Computed values

Crystal & Symmetry & Method & Result \\
\hline
calcium titanium oxide (CaTi2O4) & Cmcm & GW (G₀W₀@r2SCAN) & quasiparticle weight at the valence band maximum 0.67; QP renormalization factor Z_CBM 0.70 \\
SnGe3Te4 & R3m & GW (G₀W₀@HSE06) & quasiparticle weight at the valence band maximum 0.78; QP renormalization factor Z_CBM 0.78 \\
Zr2Ni2InBi intermetallic & I-42d & GW (G₀W₀@r2SCAN) & quasiparticle weight at the valence band maximum 0.75; QP renormalization factor Z_CBM 0.71 \\
Ag2CdGeTe2Se2 & C2 & GW (G₀W₀@r2SCAN) & quasiparticle weight at the valence band maximum 0.70; QP renormalization factor Z_CBM 0.72 \\
Cu2ZrSe2S & C2/m & GW (G₀W₀@r2SCAN) & quasiparticle weight at the valence band maximum 0.73; QP renormalization factor Z_CBM 0.75 \\
BaZnPF & P4/nmm & GW (G₀W₀@r2SCAN) & quasiparticle weight at the valence band maximum 0.77; QP renormalization factor Z_CBM 0.80; computed SOC-corrected band gap 1.47 eV; computed E_g^dir (with SOC) 1.47 eV \\
Al8SbAs7 & F-43m & GW (G₀W₀@r2SCAN) & quasiparticle weight at the valence band maximum 0.78; QP renormalization factor Z_CBM 0.80; computed SOC-corrected band gap 1.87 eV \\